Computed values

We ran LAK on cubic Cs4Pb3GeBr12 in Im-3m and found that its cell volume V is 1632 Å³, its number of atoms in the cell is 40 and its volume per atom is 40.81 Å³.
When AgAlSeS in I212121 is calculated with HSE06 hybrid DFT, the cell volume V is 367.3 Å³ and the number of atoms in the cell is 16.
When PbHg2SeTe2 in Imm2 is calculated with DFT (PBEsol), the cell volume V is 433.4 Å³ and the number of atoms in the cell is 12.
When hexagonal Zn2InGaO5 in P63/mmc is calculated with PET-OMat-S (machine-learned potential), the cell volume V is 220.8 Å³ and the number of atoms in the cell is 18.
When W4Si7Ge in Imm2 is calculated with PET-OMAD-S (machine-learned potential), the cell volume V (24 atoms) is 325.6 Å³ and the volume per atom is 13.57 Å³.
When tetragonal TlIn3Te4 in I422 is calculated with r2SCAN meta-GGA, the cell volume V (Z = 2) is 539.5 Å³.
When rhombohedral Na5AuSb2 in R-3m is calculated with DFT (PBE), the cell volume V (hexagonal axes) is 671.9 Å³ and the number of formula units Z is 3.
When rhombohedral InSn in R-3m is calculated with DFT (PBE), the cell volume V (hexagonal axes) is 170.2 Å³ and the number of atoms in the cell is 6.
When hexagonal KAs4O6(N3) in P6/mmm is calculated with r2SCAN+rVV10, the cell volume V (Z = 1) is 218.8 Å³.
We ran r2SCAN meta-GGA on MAB phase manganese aluminum boride and found that its cell volume V is 95.90 Å³ and its number of atoms in the cell is 10.
We ran r2SCAN meta-GGA on tetragonal silica in I-4 and found that its cell volume V is 382.2 Å³, its number of formula units Z is 8 and its volume per atom is 15.92 Å³.
We ran rev-vdW-DF2 on monoclinic AlBP2 in C2/m and found that its cell volume V is 233.8 Å³ and its number of atoms in the cell is 16.
We ran PET-OMAD-S (machine-learned potential) on orthorhombic Hf2ZrNbO8 in Pmm2 and found that its cell volume V is 129.4 Å³, its number of atoms in the cell is 12 and its volume per atom is 10.78 Å³.
We ran r2SCAN meta-GGA on tetragonal Li2SiN2 in I-42d and found that its cell volume V (20 atoms) is 180.6 Å³ and its volume per atom is 9.030 Å³.
When Fe2O3 in C2/m is calculated with r2SCAN+U, the cell volume V (Z = 16) is 880.0 Å³.
We ran r2SCAN meta-GGA on trigonal CdPtF6 in P-31c and found that its cell volume V is 219.8 Å³ and its number of formula units Z is 2.